{"formula": "KFeCr2O7(O2)", "sg": "P21/m", "xc": "r²SCAN+U", "computed band gap Eg [eV]": 0.72}
{"formula": "CoMo2", "sg": "I4/mcm", "xc": "r2SCAN", "maximum ρλ over the transport axes [×10⁻¹⁶ Ω m²]": 12.7}
{"formula": "TiW2AlC2", "sg": "P63/mmc", "case": "(0001) surface, ending in Al over W", "xc": "r2SCAN", "vacuum work function [eV]": 4.48}
{"formula": "ZnGa3ON3", "sg": "P1", "xc": "r²SCAN shifted to the HSE06 gap", "computed absorption onset energy minus bandgap [eV]": 0.39, "photon energy hν at the 10 per micron onset of direct absorption [eV]": 4.11, "direct contribution to the absorption coefficient at 589 nm [per μm]": 1.8, "ideal PCE at 0.5 μm absorber thickness (direct transitions only) [%]": 22.8}
{"formula": "AsTeSe3", "sg": "P21/m", "xc": "HSE06+SOC", "thermoelectric power of the undoped crystal at room temperature [uV/K]": 2, "thermoelectric power of the undoped crystal at 600 K [uV/K]": 4, "thermoelectric power of the undoped crystal at 900 K [uV/K]": 5}
{"formula": "Br4I2K2Ti(001) surface", "sg": "C2/m", "case": "6.2 Å film", "xc": "MS0", "surface ionisation energy [eV]": 6.26}
{"formula": "NaO8SbW2", "sg": "P1", "xc": "r²SCAN+rVV10", "mass density [g cm⁻³]": 6.71, "E_hull (compound itself excluded from the hull) [meV atom⁻¹]": 42, "cohesive energy [eV/atom]": 5.76}
{"formula": "amorphous Hf72Al28 oxynitride with 50% N", "xc": "r²SCAN+rVV10", "remark": "a learned potential made the glass", "vibrational specific heat (harmonic, T = 500 K) [J g⁻¹ K⁻¹]": 0.344, "vibrational specific heat (harmonic, T = 600 K) [J g⁻¹ K⁻¹]": 0.357}
{"formula": "CdC2O4·3H2O", "sg": "P-1", "xc": "r²SCAN+rVV10", "single-crystal elastic constant C11 [GPa]": 87.7, "single-crystal elastic constant C12 [GPa]": 22.8, "single-crystal elastic constant C13 [GPa]": 23.4, "single-crystal elastic constant C22 [GPa]": 47.0, "single-crystal elastic constant C23 [GPa]": 24.9, "single-crystal elastic constant C33 [GPa]": 38.0}
{"formula": "Fm-3m TiN(100) on Pm-3m ZrRu(100), fit 4", "xc": "r²SCAN+rVV10", "interfacial work of separation [J/m²]": 2.80, "minimum interfacial distance [Å]": 2.08, "contact potential [eV]": -1.17}
{"formula": "Ge4N6Sr11", "sg": "P4/nbm", "xc": "r2SCAN", "E above hull [meV atom⁻¹]": 8, "cohesive energy [eV/atom]": 3.80, "mass density [g cm⁻³]": 4.48}
{"formula": "As2GaGe", "sg": "P-3m1", "xc": "r²SCAN+rVV10", "computed band gap Eg [eV]": 0.06}